Calculated properties

We ran r²SCAN on La2Rh6P [Fm-3m] and found that its n(P 3p) per atom summed over filled states is 3.3 and its E$_F$-referenced center of mass of the occupied P 3p partial DOS is -5.44 eV.
We ran r²SCAN on Zr3Co [Cmcm] and found that its n(Zr 4d) per atom summed over filled states is 3.1, its E$_F$-referenced center of mass of the occupied Zr 4d partial DOS is -1.63 eV, its n(Co 3d) per atom summed over filled states is 7.8 and its E$_F$-referenced center of mass of the occupied Co 3d partial DOS is -2.18 eV.
When CNb$_3$Se$_3$ [#11] is calculated with r²SCAN, the n(Nb 4d) per atom summed over filled states is 4.0, the E$_F$-referenced center of mass of the occupied Nb 4d partial DOS is -3.46 eV, the n(C 2p) per atom summed over filled states is 3.2, the E$_F$-referenced center of mass of the occupied C 2p partial DOS is -4.73 eV, the n(Se 4p) per atom summed over filled states is 4.4 and the E$_F$-referenced center of mass of the occupied Se 4p partial DOS is -3.64 eV.